DFT results

DFT-r2SCAN run on CdZnSi2P4 (I-4, No. 82) finished: hole eff. mass (ab plane) = 0.61 m₀, mh* (∥ c) = 0.51 m₀
r²SCAN+rVV10 run on LiAgCuBr4 (Imma, No. 74) finished: hole effective mass along the b axis = 1.5 m₀, hole eff. mass (a direction) = 11 m₀, mh* (∥ c) = 13 m₀
r²SCAN+rVV10 run on Cs3NbBr7 (Cm, No. 8) finished: effective mass of holes at 16° to the c-axis = 10 m₀, mh at 16° to the (100) plane normal = 22 m₀, hole effective mass along the b axis = 33 m₀
r²SCAN+rVV10 run on RbGeH2 (C2, No. 5) finished: effective mass of holes at 8° to the c-axis = 1.1 m₀, mh at 8° to the (100) plane normal = 7.4 m₀, hole effective mass along the b axis = 7.5 m₀
r²SCAN+rVV10 run on Fr2HfS3 (Cmcm, No. 63) finished: mh* (∥ c) = 0.27 m₀, hole effective mass along the b axis = 4.4 m₀, hole eff. mass (a direction) = 34 m₀
DFT-r2SCAN run on zinc azide (Zn(N3)2) (C2, No. 5) finished: hole effective mass along the b axis = 1.5 m₀, hole eff. mass (7° from ab-plane normal) = 1.7 m₀, effective mass of holes at 7° to the a-axis = 5.5 m₀
r²SCAN+rVV10 run on C17H17NO3 (P2_1/m, No. 11) finished: hole effective mass along the b axis = 2.1 m₀, effective hole mass mh parallel to [101] = 2.4 m₀
r²SCAN+rVV10 run on K2Ag2GeBr6 (C2/m, No. 12) finished: effective mass of holes at 12° to the c-axis = 0.91 m₀, mh at 12° to the (100) plane normal = 1.2 m₀, hole effective mass along the b axis = 1.3 m₀